First-principles data

Crystal; Space group; Theory; Result
La2SeS; P4/mmm; PET-OMat-S (machine-learned potential); volume of the conventional unit cell (4 atoms) 107.6 Å³
ordered Zr0.5Ti0.5O2; P21; PET-OMAD-S (machine-learned potential); "volume of the conventional unit cell 122.2 Å³; number of atoms in the cell 12"
HAsO2; Pna21; r2SCAN+D4; volume of the conventional unit cell (16 atoms) 201.9 Å³
CoO2H; R-3m; r2SCAN+U; volume of the conventional unit cell (hexagonal axes, Z = 3) 91.08 Å³
TiSiCSn; R3m; GGA-PBEsol; volume of the conventional unit cell (hexagonal axes, Z = 3) 208.1 Å³
Rb2NpO4; I4/mmm; r2SCAN+rVV10; volume of the conventional unit cell (14 atoms) 255.9 Å³
NaCaBiO4; P4122; HSE; "volume of the conventional unit cell 432.3 Å³; number of atoms in the cell 28"
ordered In0.25Ga0.75N; P3m1; GFN1-xTB (tight binding); "volume of the conventional unit cell 222.4 Å³; number of atoms in the cell 16"
BaPtGe; P213; r²SCAN; "volume of the conventional unit cell 313.1 Å³; number of atoms in the cell 12"
normal spinel Zn2SnO4; Fd-3m; GGA-PBE; "volume of the conventional unit cell 671.3 Å³; number of atoms in the cell 56"
Gd2InSbO7; Imma; PBE+U; volume of the conventional unit cell (44 atoms) 598.0 Å³
Mn2NiZn; P4/mmm; SevenNet-0 (machine-learned potential); "volume of the conventional unit cell (4 atoms) 52.02 Å³; volume per atom 13.00 Å³"